First-principles data

## FeMnCuS4 (No. 91)
DFT (r2SCAN) results
B/G: 2.21
speed of sound (longitudinal): 5.75 km/s
shear wave velocity: 3.06 km/s
average speed of sound: 3.41 km/s
θD: 395 K
lower limit of lattice thermal conductivity: 1.0 W/m-K

## MgPt6In (P4/mmm)
DFT (r2SCAN) results
remark: metallic, and in good metals electrons carry most of the heat
B/G: 2.75
speed of sound (longitudinal): 4.27 km/s
shear wave velocity: 2.12 km/s
average speed of sound: 2.37 km/s
θD: 283 K
lower limit of lattice thermal conductivity: 0.76 W/m-K

## Ga5Mn2Ti4 (No. 10)
DFT (r2SCAN) results
remark: metallic, and in good metals electrons carry most of the heat
B/G: 2.15
speed of sound (longitudinal): 5.29 km/s
shear wave velocity: 2.83 km/s
average speed of sound: 3.17 km/s
θD: 377 K
lower limit of lattice thermal conductivity: 0.98 W/m-K

## Ni8MnCa3 (No. 160)
DFT (r2SCAN) results
remark: metallic, and in good metals electrons carry most of the heat
B/G: 2.37
speed of sound (longitudinal): 5.30 km/s
shear wave velocity: 2.76 km/s
average speed of sound: 3.08 km/s
θD: 378 K
lower limit of lattice thermal conductivity: 1.0 W/m-K

## CuNb3 (No. 129)
DFT (r2SCAN) results
remark: metallic, and in good metals electrons carry most of the heat
B/G: 4.37
speed of sound (longitudinal): 5.13 km/s
shear wave velocity: 2.15 km/s
average speed of sound: 2.43 km/s
θD: 284 K
lower limit of lattice thermal conductivity: 0.81 W/m-K

## Sn4AuSe2S (No. 10)
r2SCAN+rVV10 results
remark: metallic, and in good metals electrons carry most of the heat
B/G: 2.56
speed of sound (longitudinal): 3.58 km/s
shear wave velocity: 1.81 km/s
average speed of sound: 2.03 km/s
θD: 208 K
lower limit of lattice thermal conductivity: 0.48 W/m-K

## Y6AlSb2 (P-62m)
r2SCAN+rVV10 results
remark: metallic, and in good metals electrons carry most of the heat
B/G: 1.75
speed of sound (longitudinal): 4.60 km/s
shear wave velocity: 2.62 km/s
average speed of sound: 2.92 km/s
θD: 285 K
lower limit of lattice thermal conductivity: 0.59 W/m-K

## ordered Mg0.5Zn0.5Se (No. 31)
r2SCAN+rVV10 results
B/G: 2.71
speed of sound (longitudinal): 4.52 km/s
shear wave velocity: 2.25 km/s
average speed of sound: 2.52 km/s
θD: 260 K
lower limit of lattice thermal conductivity: 0.60 W/m-K

## NaBa2Cu3S5 (C2/m)
DFT (r2SCAN) results
B/G: 2.15
speed of sound (longitudinal): 4.34 km/s
shear wave velocity: 2.32 km/s
average speed of sound: 2.60 km/s
θD: 279 K
lower limit of lattice thermal conductivity: 0.65 W/m-K

## Sn2NiTi6 (No. 189)
DFT (r2SCAN) results
remark: metallic, and in good metals electrons carry most of the heat
B/G: 2.02
speed of sound (longitudinal): 5.65 km/s
shear wave velocity: 3.08 km/s
average speed of sound: 3.44 km/s
θD: 394 K
lower limit of lattice thermal conductivity: 0.97 W/m-K

## Ca5Rh2 (C2/c)
DFT (r2SCAN) results
remark: metallic, and in good metals electrons carry most of the heat
B/G: 1.99
speed of sound (longitudinal): 4.22 km/s
shear wave velocity: 2.31 km/s
average speed of sound: 2.58 km/s
θD: 253 K
lower limit of lattice thermal conductivity: 0.53 W/m-K

## Ga4Ir2CoCa (No. 166)
DFT (r2SCAN) results
remark: metallic, and in good metals electrons carry most of the heat
B/G: 2.12
speed of sound (longitudinal): 4.17 km/s
shear wave velocity: 2.25 km/s
average speed of sound: 2.51 km/s
θD: 293 K
lower limit of lattice thermal conductivity: 0.74 W/m-K